DFT results

Task: estimate the r2SCAN+U+rVV10 result for K2CdFeCl6 (P-1).
Answer: energy above hull 33 meV/atom and density 3.07 g/cm³

Q: What does r²SCAN give for the (010) surface of Mg₃W₂TeO₁₂ (P2/c)?
A: The surface energy is 0.76 J/m².

Task: estimate the r²SCAN result for Ba₃Sc₂NbO₉ (P3̄m1).
Answer: magnetisation 0.055 T and spin polarisation at Fermi level -98 %

Q: What does PET-OMat-S (machine-learned potential) give for Sc₂SnP (Cmcm)?
A: The bulk modulus is 80 GPa.

Task: estimate the r2SCAN+U result for double perovskite Sm₂CoMnO₆.
Answer: bulk modulus 183 GPa

Q: What does LDA give for CaYS2 (P63/mmc) (remark: doubtful: it includes the strain energy of another functional's geometry)?
A: The formation energy is -2.27 eV per atom.

Q: What does LAK give for TlPtBiO₆ (P312)?
A: The density of states within about 0.2 eV of the Fermi level is 0.129 states/eV per atom.

Task: estimate the r2SCAN+rVV10 result for C10H20ClNO3 (Cc).
Answer: quadrupole coupling size (Cl) 5.26 MHz and highest NQR line (Cl) 2.79 MHz